First-principles data

an optimally tuned hybrid (PBE-based, with a spin-orbit correction) run on CsY₂CuS₄ in Cmcm, #63 finished: min. direct gap minus E_g (optimally tuned hybrid DFT) = 0.04 eV